{"compound": "InO", "space_group": "I4/mmm", "system": "inner-shell 1s electrons of O atoms", "method": "HSE06", "BE relative to the VBM [eV]": 527.78}
{"compound": "corundum-type Mg4Ta2O9", "system": "inner-shell 1s electrons of O atoms, reference: IrO2, in space group 136", "method": "r2SCAN", "BE relative to the VBM [eV]": 527.94, "shift in binding energy [eV]": -2.06, "initial-state contribution to the binding energy shift [eV]": -4.03, "final-state relaxation component of ΔBE [eV]": 1.96}
{"compound": "Hf3ZrO8", "space_group": "P1", "system": "O 1s core level, reference: IrO2, in space group 136", "method": "r2SCAN", "BE relative to the VBM [eV]": 528.01, "shift in binding energy [eV]": -1.99, "initial-state contribution to the binding energy shift [eV]": -3.60, "final-state relaxation component of ΔBE [eV]": 1.61}
{"compound": "AsS2", "space_group": "P21", "system": "inner-shell 3d5/2 electrons of As atoms", "method": "HSE06", "BE relative to the VBM [eV]": 41.41}
{"compound": "Ge4TeSe3", "space_group": "R3m", "system": "Te 3d core level, reference: NiTe2, in space group 164", "method": "r2SCAN", "BE relative to the VBM [eV]": 572.76, "shift in binding energy [eV]": 0.14, "initial-state contribution to the binding energy shift [eV]": -0.29, "final-state relaxation component of ΔBE [eV]": 0.43}
{"compound": "scheelite-type GdVO4", "system": "inner-shell 2p electrons of V atoms, reference: vanadium, in space group 229", "method": "r2SCAN", "BE relative to the VBM [eV]": 514.40, "shift in binding energy [eV]": 2.30, "initial-state contribution to the binding energy shift [eV]": 0.51, "final-state relaxation component of ΔBE [eV]": 1.79}
{"compound": "BaCu2SnS4", "space_group": "P3121", "system": "Sn 3d core level, reference: white tin, in space group 141", "method": "r2SCAN", "BE relative to the VBM [eV]": 486.17, "shift in binding energy [eV]": 1.27, "initial-state contribution to the binding energy shift [eV]": 0.54, "final-state relaxation component of ΔBE [eV]": 0.73}
{"compound": "scheelite-type CaMoO4", "system": "inner-shell 3d5/2 electrons of Mo atoms", "method": "HSE06", "BE relative to the VBM [eV]": 228.45}